Formula & Symmetry & Case & Functional & Mean isomer shift against Ir metal [mm/s] \\
\hline
NiIr8 & I4/mmm & 193Ir Mössbauer spectrum & r2SCAN meta-GGA & 0.18 \\